DFT results

Ca2 F8 Mg1 Sr1 [P2/m, No. 10]
functional: r2SCAN
electronic permittivity: 2.17
ionic permittivity: 9.37
refractive index: 1.47
birefringence: 0.006
reflectance below the gap: 0.036
electronic polarisability: 10.7 Å³ per formula unit

Hf2 O6 Zr1 [C2/m, No. 12]
functional: r2SCAN0
static permittivity: 12

As1 Mg3 N1 [P4/mbm, No. 127]
functional: r2SCAN + SOC
undoped Seebeck coefficient (900 K): -492 μV/K

La2ScAlO [P4/mmm]
functional: r2SCAN
unscreened plasma energy of free electrons: 2.62 eV
least unscreened plasma energy over polarisations: 2.37 eV
lowest plasmon: 8.74 eV
sunlight absorbed by an opaque piece: 43 %
daylight through a 10 nm film: 24 %
width of hyperbolic range: 0.00 eV

Co7 Rh1 [Fm-3m, No. 225], (001) in-plane biaxial strain of +3%
functional: SOGGA
net moment: 1.6 μB per atom

Co1 Cr2 S3 Se1 [Imm2, No. 44]
functional: r2SCAN
rms displacement at 298 K (Se, a): 0.074 Å
rms displacement at 298 K (Se, b): 0.080 Å
rms displacement at 298 K (Se, c): 0.077 Å
rms displacement at 298 K (S, a): 0.079 Å
rms displacement at 298 K (S, b): 0.077 Å
rms displacement at 298 K (S, c): 0.079 Å

Al1 Ca1 Ni2 Si1 [I-4m2, No. 119]
functional: PBEsol+DMFT
largest lasting moment of a d shell in the paramagnet: 0.045 μB
largest instantaneous moment of a d shell: 0.944 μB
mass enhancement of the quasiparticles: 1.143

ZrS2IBr [P-1]
functional: r2SCAN+rVV10
hole density of states mass: 3.8 m_e
effective density of valence states at 300 K: 1.9e+20 per cm³
distance to the next valence band: 0.29 eV

Co1 Cr1 N2 [I-42d, No. 122]
functional: r2SCAN
states at the Fermi level per eV per atom of its element (Co 3d): 0.16
states at the Fermi level per eV per atom of its element (Cr 3d): 0.054
states at the Fermi level per eV per atom of its element (N 2p): 0.045

AlW4 [I4/m]
functional: PBEsol
calculated band gap: 0.0 eV

P2 Se6 Tb1 Tl1 [P2₁, No. 4]
functional: r2SCAN+rVV10
remark: 4f levels left out
energy above hull: 0.0 meV/atom
density: 5.76 g/cm³
formation energy with spin-orbit coupling: -0.753 eV/atom

Ba1 Hf1 O9 Si3 [P-6c2, No. 188]
functional: r2SCAN
elastic constant (C11): 177 GPa
elastic constant (C12): 68.4 GPa
elastic constant (C13): 81.0 GPa
elastic constant (C33): 196 GPa
elastic constant (C44): 54.4 GPa